DFT results

Within harmonic phonons in HSE06 (as a correction to r²SCAN's), VCu<sub>3</sub>TeS<sub>3</sub> (R3m) (element: Cu) is found to have a HSE06 ratio of the top to the bottom of the first phonon gap (1 if gapless) of 1.17, a zero-point vibrational energy calculated with HSE06 of 39.0 meV per atom, a phonon entropy at 298 K calculated with the HSE06 hybrid functional of 247.2 J/(mol K), a lattice heat capacity at 298 K from HSE06 harmonic phonons of 179.2 J/(mol K), an average vibrational frequency of Cu (HSE06) of 134 cm-1 and a HSE06 mean force constant of Cu of 82 N/m.

Ge<sub>2</sub>VO<sub>6</sub> (P4<sub>2</sub>/mnm) (element: V) was studied in harmonic phonons in HSE06 (with PBEsol+U's Born charges), where its HSE06 ratio of the top to the bottom of the first phonon gap (1 if gapless) equals 1, its zero-point vibrational energy calculated with HSE06 equals 82.9 meV per atom, its phonon entropy at 298 K calculated with the HSE06 hybrid functional equals 121.5 J/(mol K), its lattice heat capacity at 298 K from HSE06 harmonic phonons equals 153.0 J/(mol K), its average vibrational frequency of V (HSE06) equals 335 cm-1 and its HSE06 mean force constant of V equals 409 N/m.

Within harmonic phonons in HSE06 (as a correction to r²SCAN's), Li<sub>16</sub>O<sub>7</sub> (Fm-3m) (element: O) is found to have a HSE06 ratio of the top to the bottom of the first phonon gap (1 if gapless) of 1, a zero-point vibrational energy calculated with HSE06 of 78.4 meV per atom, a phonon entropy at 298 K calculated with the HSE06 hybrid functional of 299 J/(mol K), a lattice heat capacity at 298 K from HSE06 harmonic phonons of 407 J/(mol K), a phonon band centre ω<sub>av</sub> of O at the HSE06 level of 373 cm-1 and a HSE06 mean force constant of O of 143 N/m.

NbLi<sub>7</sub>O<sub>6</sub> (P1) (element: Li) was studied in harmonic phonons in HSE06 (as a correction to r²SCAN's), where its HSE06 ratio of the top to the bottom of the first phonon gap (1 if gapless) equals 1.01, its zero-point vibrational energy calculated with HSE06 equals 76.8 meV per atom, its phonon entropy at 298 K calculated with the HSE06 hybrid functional equals 204 J/(mol K), its lattice heat capacity at 298 K from HSE06 harmonic phonons equals 249 J/(mol K), its average vibrational frequency of Li (HSE06) equals 431 cm-1 and its HSE06 mean force constant of Li equals 86.8 N/m.